Task: estimate the PBEsol result for Nb2GaAl3 [R-3m] (on the lattice of Hf2GaAl3).
Answer: min. optical phonon freq. at Γ (imag. as negative) 62.20 cm⁻¹

Q: What does r2SCAN+SOC give for Hf2FeAu [P4/mmm]?
A: The μ_orb of Fe (spins ∥ c) is 0.056 μB and the orbital moment μL of Fe for spins parallel to the a axis is 0.048 μB.

Q: What does r2SCAN+rVV10 give for PdSb2F12 [P-1]?
A: The mean atomic volume is 13.7 Å³/atom.

Q: What does r2SCAN give for La3AuAl3Sn2 [P-62m]?
A: The CIE 1976 lightness is 79, the colour parameter a* is 2, the color parameter b* is 0.00 and the C* value in CIELAB color space is 2.

Task: estimate the PBEsol result for Hf2Mn3Ga [R-3m].
Answer: density of states within about 0.4 eV of the Fermi energy 1.110 states/eV per atom

Task: estimate the HSE06 result for BiMgZnO4 [Imma].
Answer: calculated energy band gap 0.78 eV

Q: What does r2SCAN+SOC give for hole carriers in Bi2WO4(TeO3)2 [C2/c]?
A: The Seebeck coefficient (1e+18 cm⁻³ doping, 300 K) is 578 uV/K, the Seebeck coefficient (1e+19 cm⁻³ doping, 300 K) is 382 uV/K, the Seebeck coefficient (1e+20 cm⁻³ doping, 300 K) is 196 uV/K and the Seebeck coefficient (1e+21 cm⁻³ doping, 300 K) is 73 uV/K.

Q: What does HSE06 give for Cs3NiCl5 [P-1]?
A: The largest magnitude of the magnetisation integrated over one Ni-centred atomic sphere is 1.69 μB.

Q: What does r2SCAN with HSE06 band edges give for a ScB12 contact to SiGe(110) (remark: this method failed its lab check)?
A: The n-type Schottky barrier height is 0.56 eV and the p-type Schottky barrier height is 0.47 eV.

Q: What does r2SCAN give for V5Mo5Si6 [Amm2]?
A: The net magnetic moment μ is 0.00 μB per atom.

Q: What does LDA give for LuCuSSe [P3m1]?
A: The calculated energy band gap is 1.17 eV.

Q: What does r2SCAN give for the a-Nd2O3/4H-SiC interface (remark: a learned potential made the glass)?
A: The ρ (insulator) is 6.47 g/cm³ and the high-frequency dielectric constant of the insulator is 4.08.

Q: What does r2SCAN give for Hg2As3P [Cm]?
A: The crystal density is 7.38 g/cm³, the cohesive energy of the solid is 2.12 eV per atom and the total density of states (TDOS) at EF is 0.14 per eV per atom.

Q: What does r2SCAN give for Bi2FeO6(101) surface [P42/mnm] (terminated by FeO over O and, on the other side, terminated by O over BiO and BiO)?
A: The mean surface excess energy per unit area is 0.69 J m-2 and the tensile surface stress averaged over both faces and all in-plane directions is -0.1 N/m.

Task: estimate the r2SCAN result for Mn2RhSe4 [Cm].
Answer: electronic density of states at the Fermi level N(EF) 0.32 per eV per atom

Task: estimate the r2SCAN result for the a-HfSiO4–crystalline Ti3ZrN4 interface, with 2 O/nm² at the interface (remark: a learned potential made the glass).
Answer: separated-electrode WF 4.021 eV and work of separation with slabs frozen at the interface geometry 2.064 J m-2